First-principles data

When 2H-AlP is calculated with PBEsol+D3, the unit cell volume is 81.71 Å³ and the number of formula units Z is 2.